First-principles data

| Compound | Space group | Case | Functional | Remark | Result |
|---|---|---|---|---|---|
| K4Mg3Cl10 | I4/mmm | - | r2SCAN+rVV10 | - | electron effective mass 0.47 mₑ |
| SrSc2O4 | Pnma | point defect Fe_{Sc}, site 4c at 0.07 0.25 0.39 | r2SCAN with HSE06 band edges | further charges may be stable | free-to-bound emission linewidth at room temperature (hole capture in charge state -1) 0.63 eV |
| AuSn3As | C2/m | - | r2SCAN+rVV10 | - | average net Bader charge per Au atom -1.04 e; average net Bader charge per Sn atom 0.56 e; average net Bader charge per As atom -0.64 e |
| BaIr2B2 | I4/mmm | - | r²SCAN | - | imaginary part of the interband dielectric function averaged over 800–2500 nm 10.5; ⟨σ_abs⟩/V over the 700–1350 nm band for a small sphere in H₂O 8.3 μm² per μm³; ⟨σ_abs⟩/V over the 400–700 nm band for a small sphere in H₂O 14.1 μm² per μm³ |